First-principles data

Crystal, Space group, Case, Theory, Result
KWO3, Pm-3m, -, DFT-r2SCAN, reflectance contrast between polarisations at 633 nm 0 points
Cs2Au6Br, P-3, "wavelength: 633, thickness: 10", DFT-r2SCAN, reflectance contrast between polarisations at 633 nm 38 points
orthorhombic CaNbO3, -, -, DFT-r2SCAN, reflectance contrast between polarisations at 633 nm 35 points; CIELAB a* − b* 32